Calculated properties

With LAK, we obtain for Mn3Ir in Pm-3m a unit cell volume (Z = 1) of 63.39 Å³ and a volume per atom of 15.85 Å³.